DFT results

PET-MAD, harmonic, at constant volume, on a structure that the potential relaxed and DFT didn't predicts that monoclinic Al1 O5 Sc1 Si1 (P2_1/c) has a harmonic heat capacity at 298 K by a learned potential of 132.0 J/(mol K).
r²SCAN gives cubic Ni1 Rh7 (Fm-3m) an energy above hull of 18 meV/atom, a cohesive energy of 5.32 eV/atom, a states at Fermi level of 1.07 per eV per atom, an unenhanced Sommerfeld coefficient of 20.24 mJ/(mol K²) and a density of 12.01 g/cm³.
r²SCAN predicts that MgSnN2 (Pna21) has a vibrational entropy (50 K) of 3.6 J/(mol K), a vibrational entropy (100 K) of 15.6 J/(mol K), a vibrational entropy (200 K) of 43.2 J/(mol K), a vibrational entropy (298 K) of 68.8 J/(mol K), a vibrational entropy (600 K) of 127.2 J/(mol K) and a vibrational entropy (1000 K) of 175.2 J/(mol K).
r²SCAN predicts that monoclinic Ca4 Mg1 (C2/m) has an energy above hull of 24 meV/atom, a cohesive energy of 2.02 eV/atom, a states at Fermi level of 1.02 per eV per atom, an unenhanced Sommerfeld coefficient of 12.00 mJ/(mol K²) and a density of 1.58 g/cm³.
r²SCAN predicts that rhombohedral Ga3 Y4 (R-3) has an energy above hull of 136 meV/atom, a cohesive energy of 4.12 eV/atom, a states at Fermi level of 0.65 per eV per atom, an unenhanced Sommerfeld coefficient of 10.64 mJ/(mol K²) and a density of 5.54 g/cm³.
r²SCAN+rVV10, harmonic, at constant volume gives monoclinic Ag1 Cs1 Hf1 S1 Se2 (P2_1/m) a harmonic heat capacity at 298 K by r2SCAN of 143.4 J/(mol K).
r²SCAN+rVV10 gives glassy Hf0.85Lu0.09Sr0.06O0.758N0.758 (remark: a learned potential made the glass) a vibrational entropy at 300 K of 2.60 k_B per atom and a zero-point energy of 65.5 meV/atom.
r²SCAN predicts that orthorhombic Au1 Bi1 O3 (Pbcm) has a vibrational entropy (50 K) of 18.5 J/(mol K), a vibrational entropy (100 K) of 47.5 J/(mol K), a vibrational entropy (200 K) of 96.5 J/(mol K), a vibrational entropy (298 K) of 134.0 J/(mol K), a vibrational entropy (600 K) of 212.0 J/(mol K) and a vibrational entropy (1000 K) of 273.5 J/(mol K).
r²SCAN predicts that monoclinic C1 N2 S3 Y6 (C2/m) has an energy above hull of 10 meV/atom, a cohesive energy of 6.17 eV/atom, a states at Fermi level of 0.26 per eV per atom, an unenhanced Sommerfeld coefficient of 7.4 mJ/(mol K²) and a density of 5.12 g/cm³.
r²SCAN gives monoclinic Al1 Ce1 Co1 (C2/m) an energy above hull of 0.0 meV/atom, a cohesive energy of 4.56 eV/atom, a states at Fermi level of 0.71 per eV per atom, an unenhanced Sommerfeld coefficient of 4.98 mJ/(mol K²) and a density of 6.79 g/cm³.
r²SCAN predicts that orthorhombic Ca1 O4 Ru1 (Pbcn) has a vibrational entropy (50 K) of 9.6 J/(mol K), a vibrational entropy (100 K) of 33.0 J/(mol K), a vibrational entropy (200 K) of 82.2 J/(mol K), a vibrational entropy (298 K) of 123.6 J/(mol K), a vibrational entropy (600 K) of 212.4 J/(mol K) and a vibrational entropy (1000 K) of 285.6 J/(mol K).
r²SCAN gives orthorhombic Fe2 Pd3 Pt1 (Cmcm) an energy above hull of 16 meV/atom, a cohesive energy of 4.75 eV/atom, a states at Fermi level of 0.49 per eV per atom, an unenhanced Sommerfeld coefficient of 6.90 mJ/(mol K²), a density of 12.14 g/cm³ and a formation energy with spin-orbit coupling of -0.196 eV/atom.